Simulation summary

vdW-DF3-opt2 predicts that GaAuHf4 in I422 has a unit-cell volume of 236.5 Å³ and a number of formula units Z of 2.
MACE-MPA-0+D3(BJ) (machine-learned potential) predicts that ZrGeSi4N8 in Pm has a cell volume (14 atoms) of 163.2 Å³.
PBEsol predicts that GaVZr in P4/nmm has a unit cell volume (6 atoms) of 100.5 Å³.
r2SCANh gives FeCaLiN2 in P3m1 a unit cell volume of 57.15 Å³ and a number of formula units Z of 1.